DFT results

- PbCdUO6 (P312): r²SCAN K<sub>0</sub> 155 GPa
- film of monoclinic AlNbO<sub>4</sub> (001) on orthorhombic Ta<sub>3</sub>N<sub>5</sub> (023): r²SCAN+rVV10 with HSE06 band edges valence band step from Ta<sub>3</sub>N<sub>5</sub> to AlNbO<sub>4</sub> -1.76 eV, conduction band step from Ta<sub>3</sub>N<sub>5</sub> to AlNbO<sub>4</sub> 1.12 eV
- ScV<sub>3</sub>O<sub>9</sub> (C2/c): HSE HSE06 bulk modulus 39 GPa, HSE06 shear modulus G 26 GPa, elastic modulus E at the HSE06 level 65 GPa
- NaI·2H<sub>2</sub>O (P-1), valence-band holes: HSE06 + SOC Seebeck coefficient (1e+18 cm⁻³ doping, 900 K) 793 uV/K, Seebeck coefficient (1e+19 cm⁻³ doping, 900 K) 595 uV/K, Seebeck coefficient (1e+20 cm⁻³ doping, 900 K) 396 uV/K, Seebeck coefficient (1e+21 cm⁻³ doping, 900 K) 194 uV/K
- CsMgScF<sub>6</sub> (Imma): HSE calculated E<sub>gap</sub> 8.57 eV
- SrPdSb<sub>2</sub> (Cmcm): r²SCAN+rVV10 product of resistivity and electron mean free path along the least favourable axis 46.3 ×10⁻¹⁶ Ω m²
- CaYRh<sub>2</sub>Ga (Imm2): r²SCAN V<sub>zz</sub>(Rh) -13.7 ×10²¹ V/m², η of the EFG at Rh 0.61, V<sub>zz</sub>(Ga) 12.5 ×10²¹ V/m², η of the EFG at Ga 0.39, Ga quadrupolar coupling constant C<sub>Q</sub> (absolute value) 51.5 MHz, frequency of the uppermost Ga NQR line 26.4 MHz
- YB (P4/mmm): r²SCAN enthalpy of formation -0.38 eV atom⁻¹
- Cs2Cu2SeS (Amm2): r²SCAN+rVV10 electron DOS effective mass 0.53 m0, effective DOS N<sub>c</sub> (T = 300 K) 9.6e+18 per cm³, energy separation to the next conduction band 0.29 eV, effective mass (holes) 0.69 m0, hole DOS effective mass 2.4 m0, N<sub>v</sub> at room temperature 9.6e+19 per cm³
- LiHo<sub>4</sub>Al<sub>3</sub> (I4/mmm), pair: Al Li: a learned potential, in random cells that it relaxed and DFT didn't MLFF-predicted energy of ordering for MLFF-relaxed structures not relaxed in DFT 19 meV/atom
- CePu<sub>2</sub>I<sub>6</sub> (C2/m): r²SCAN+rVV10 magnetization M 1.56 Bohr magnetons per atom
- Mn3Ge7 (Im-3m): r²SCAN enthalpy of formation 0.18 eV atom⁻¹
- V<sub>5</sub>Mn<sub>4</sub>Ir (P4/mmm): r²SCAN size of the spin moment per manganese atom with spin-orbit interaction included 2.76 μB, size of the spin moment per iridium atom with spin-orbit interaction included 0.15 μB, net μ<sub>spin</sub> (SOC) 0.16 μB per formula unit
- HoZn<sub>3</sub> (Pnma): r²SCAN intrinsic resistivity at 300 K 35.0 μΩ cm
- calcium carbide (I4/mmm): r²SCAN shifted to the HSE06 gap energy at which direct absorption first reaches 1 per micrometre 3.84 eV, calculated absorption onset relative to the band gap 1.23 eV, energy at which direct absorption first reaches 10 per micrometre 4.36 eV, direct absorption coefficient at 589 nm 0.00 per μm, limiting efficiency of a 0.5-micrometre-thick solar cell based on the direct absorption spectrum 0.1 %
- LaIrSiP (P4/nmm), (113) slab, top layer P (out of LaP), then La (out of LaP) and Si: r²SCAN work function φ 3.94 eV
- ZrAuGa (P-6m2): PBEsol + SOC free-carrier plasma frequency 2.5 eV, Fermi-surface rms of the electron group velocity 0.33 ×10⁶ m/s, electron–phonon coupling-weighted log-average phonon energy ħω_log 12 meV, ħω̄_2 14 meV, product λ⟨ω²⟩ of electron-phonon coupling strength and mean-square phonon energy 62 meV², λ-weighted median phonon energy 12 meV
- cubic Co<sub>2</sub>FeSi (110)/rhombohedral Ba<sub>3</sub>V<sub>2</sub>O<sub>8</sub> (01-12) interface: r²SCAN+rVV10 minimum interfacial distance 1.96 angstrom, interfacial dipole 2.41 eV
- V<sub>5</sub>W(PO<sub>4</sub>)<sub>6</sub> (P1): r²SCAN+U electron DOS effective mass 17 m0, effective DOS N<sub>c</sub> (T = 300 K) 1.8e+21 per cm³, gap to the next-higher conduction band in the same spin channel 0.00 eV, absolute energy difference between the majority- and minority-spin conduction band edges 0.17 eV, hole DOS effective mass 18 m0, N<sub>v</sub> at room temperature 1.9e+21 per cm³
- CaSn<sub>2</sub>O<sub>5</sub> (P-1), temperature: 300 K: r²SCAN a-axis phonon thermal conductivity κ<sub>ph</sub> 4.1 W/(m K), b-axis lattice thermal conductivity 3.1 W/(m K), LTC along the c-axis 3.5 W/(m K)
- CsGaTe<sub>2</sub> (Ama2): HSE effective mass of electrons 0.74 m0
- Ra<sub>2</sub>HfSe<sub>4</sub> (I4/mmm): r²SCAN+rVV10 mean net atomic charge of Ra from Bader analysis 1.52 e, mean net atomic charge of Hf from Bader analysis 2.11 e, mean net atomic charge of Se from Bader analysis -1.29 e
- Na2PbRhF8 (P2/m): r²SCAN electron effective mass along a direction 16° from [001] 15 m0, electron eff. mass (16° off the (100) normal) 25 m0
- NH<sub>4</sub>At (Imm2): r²SCAN+D3(BJ) effective mass of electrons 0.28 m0
- Cu<sub>5</sub>Au<sub>2</sub>Zn (I4/mmm): r²SCAN (remark: elastically unstable) crystal density 12.2 g/cc
- V<sub>4</sub>MnRu (Cmmm): r²SCAN product of resistivity and electron mean free path along the least favourable axis 18.7 ×10⁻¹⁶ Ω m²
- MgCu<sub>5</sub> (C2/m): r²SCAN optical dielectric constant (real part, 633 nm) -12, Im(ε) at 633 nm 4.2
- lithium beryllium silicate (C222<sub>1</sub>), valence-band holes: HSE06 + SOC (PF/τ)_max (300 K) 10 ×10¹⁰ W/(m K² s), (PF/τ)_max (600 K) 26 ×10¹⁰ W/(m K² s), (PF/τ)_max (900 K) 33 ×10¹⁰ W/(m K² s)
- InAl3P2Sb2 (Cmm2): MACE-MPA-0 (machine-learned potential) (remark: without LO-TO splitting) maximum zone-center phonon frequency (no LO-TO splitting) 356 cm^-1
- LaPS4 (I41/acd), interstitial H: r²SCAN+rVV10 with HSE06 band edges (remark: further charges may be stable) free-to-bound emission linewidth at room temperature (hole capture in charge state -1) 0.54 eV
- Mn<sub>2</sub>Co<sub>3</sub>Al (P-3m1), (01-12) slab: r²SCAN work function φ 3.95 eV
- Zn4GeSTe4 (I4mm): GGA-PBEsol calculated E<sub>gap</sub> 0.00 eV